First-principles data

DFT (PBEsol) predicts that orthorhombic PtAg2Cu (space group Cmmm, no. 65) has a cell volume per atom of 15.0 Å3/atom.